DFT results

| Formula | Symmetry | Method | Result |
|---|---|---|---|
| HfZr2InN | P4/mmm, tetragonal | r²SCAN | magnitude of the Zr quadrupole coupling constant 52.7 MHz; highest pure quadrupole resonance frequency of zirconium 15.8 MHz; electric field gradient Vzz at In -2.07 ×10²¹ V/m²; quadrupole asymmetry parameter for indium 0.00; magnitude of the In quadrupole coupling constant 38.6 MHz; highest pure quadrupole resonance frequency of indium 6.44 MHz |
| Ta4AlC2 | Cmcm, orthorhombic | Eliashberg theory (on r2SCAN's linear response, with PBEsol's spin-orbit correction) | λ⟨ω²⟩ (r2SCAN, with any SOC correction) 482 meV²; logarithmic average phonon frequency ω_log in r2SCAN, including any spin-orbit correction 19.1 meV |